[r²SCAN+rVV10] Na3Pa2NpSe6 (C2/m): electrons per atom (filled shells, Pa 6d) = 2.5, electrons per atom (filled shells, Pa 5f) = 1.8, band centre from the Fermi level (filled shells, Pa 5f) = -1.09 eV, electrons per atom (filled shells, Np 6d) = 2.0, electrons per atom (filled shells, Np 5f) = 4.2, band centre from the Fermi level (filled shells, Np 5f) = -1.37 eV